Computed values

r²SCAN predicts that La3Ge4 [Cmcm, No. 63] has a formation energy relative to the convex hull of 29 meV atom⁻¹, an energy of cohesion of 4.76 eV per atom, a DOS at EF of 0.42 per eV per atom, a band-structure Sommerfeld coefficient γ_band of 6.93 mJ/(mol K²) and a crystallographic density Dx of 6.49 g/cc.